Simulation summary

## lead bismuth vanadium oxide PbBiVO5 [C2/m]
r²SCAN+rVV10 results
theoretical density: 7.53 g/cc
formation energy with respect to competing phases: 19 meV/atom
cohesive energy of the solid: 5.07 eV/atom

## nickel manganese fluoride NiMnF6 [Fm-3m]
r²SCAN+U results
theoretical density: 3.49 g/cc

## Th3SiN [Pnma]
DFT-r2SCAN results
theoretical density: 10.39 g/cc
formation energy with respect to competing phases: 98 meV/atom
cohesive energy of the solid: 6.39 eV/atom
DOS at E_F: 0.87 per eV per atom

## lithium magnesium oxide LiMg2O2 [R-3m]
r²SCAN+rVV10 results
theoretical density: 2.55 g/cc
formation energy with respect to competing phases: 130 meV/atom
cohesive energy of the solid: 4.49 eV/atom
DOS at E_F: 0.07 per eV per atom